Computed values

vdW-DF-cx predicts that CdAg₃ (Pm3̄m, no. 221) has a volume of the unit cell (Z = 1) of 70.45 Å³.

HSE06 predicts that Ti₂MoC₂Si (P6̄m2, no. 187) has a volume of the unit cell of 140.1 Å³, a number of atoms in the cell of 12 and a volume per atom of 11.68 Å³.

LDA predicts that PdWTe₄ (P3̄m1, no. 164) has a volume of the unit cell (Z = 1) of 149.9 Å³.

SevenNet-0 (machine-learned potential) gives Ni₂AgRu₄ (Imm2, no. 44) a volume of the unit cell (14 atoms) of 194.1 Å³.

r²SCAN gives BaSrPuN₃ (C2/c, no. 15) a volume of the unit cell (24 atoms) of 472.3 Å³.

r²SCAN predicts that Ca8Mg2Ag (C2/m) has a volume of the unit cell of 779.9 Å³, a number of formula units Z of 2 and a volume per atom of 35.45 Å³.

PBEsol gives Bi₂CN₂O₂ (P6₃/mmc, no. 194) a volume of the unit cell of 216.9 Å³ and a number of formula units Z of 2.

r²SCAN gives TaAs (I4₁md, no. 109) a volume of the unit cell of 139.2 Å³, a number of formula units Z of 4 and a volume per atom of 17.40 Å³.